Calculated properties

| Crystal | Space group | Method | Result |
|---|---|---|---|
| HgTe2Zn | R3m, #160 | MACE-MPA-0 (machine-learned potential) | unit cell volume (hexagonal axes) 399.7 Å³; number of formula units Z 3 |
| Hf4SSe9Ti | Cm, #8 | r2SCAN+rVV10 | unit cell volume 732.0 Å³; number of formula units Z 2 |